Formula; Space group; Theory; Result
monoclinic FNa₄O₄V; P2₁; r²SCAN; "volume of the conventional unit cell 297.0 Å³; number of atoms in the cell 20; volume per atom 14.85 Å³"
tetragonal calcium titanium trioxide; -; GGA-PBEsol; "unit cell volume 221.8 Å³; number of atoms in the cell 20; volume per atom 11.09 Å³"
monoclinic Br₆LiMnTi; C2; r2SCAN+U+rVV10; unit cell volume (18 atoms) 472.9 Å³
PbMnSBr2; Pnma; r2SCAN+U+rVV10; "unit cell volume 524.4 Å³; number of formula units Z 4"
In3GaO6; R32; PET-OMat-S (machine-learned potential); "conventional cell volume (hexagonal axes) 746.3 Å³; number of atoms in the cell 60; volume per atom 12.44 Å³"
AuGaSe2; P42/m; PET-OMat-S (machine-learned potential); "unit cell volume (8 atoms) 277.2 Å³; volume per atom 34.65 Å³"
SbNi2AlO6; R3; GGA-PBE; "unit cell volume (hexagonal axes) 307.3 Å³; number of atoms in the cell 30"
triclinic S₄SiSn₃Te₄; P1; r2SCAN+D3(BJ); volume of the unit cell (12 atoms) 388.2 Å³